Q: What does DFT-r2SCAN give for NiHfSi [Pnma]?
A: The bare plasma frequency ω_pl is 1.11 eV, the rms band velocity at the Fermi level is 2.58 ×10⁵ m/s, the electrical resistivity times electron MFP is 116 ×10⁻¹⁶ Ω m², the minimum plasma energy ħω_p is 1.02 eV, the maximum plasma frequency is 1.22 eV and the product of resistivity and electron mean free path along the most favourable axis is 96.1 ×10⁻¹⁶ Ω m².